Calculated properties

At the HSE06+D3 level, H4GeNBr3 [R3] (remark: doubtful: two programs disagree under rev-vdW-DF2) shows a lattice parameter c of 11.50 angstrom and an average distance from the Br site to its 2 nearest neighbors of 2.477 angstrom.

Experiment gives unstrained Ti2InN (hexagonal, P63/mmc) a density of 6.54 g/cm³ (X-ray density). According to r2SCAN meta-GGA, Ti2InN [#160] ((11-20) biaxial strain, ε = -3%) has a lattice parameter c of 20.57 angstrom, a calculated density of 6.752 g/cm^3, an average nearest-neighbour interatomic distance of 2.258 angstrom, a shortest In nearest-neighbour distance of 2.902 angstrom, a distance from In to its farthest first-shell neighbor of 3.130 angstrom and a lattice strain perpendicular to the (11-20) planes of 2.182 %.

At the r2SCAN meta-GGA level, a Fe dopant on an In site (site 1 of 2) in InBP2 [#156] (1 of 8 replaced) (remark: doubtful) shows a lattice parameter c of 12.68 angstrom.

According to r2SCAN meta-GGA, Pt4Au2InGa [#123] (remark: doubtful) has a lattice parameter c of 29.86 angstrom.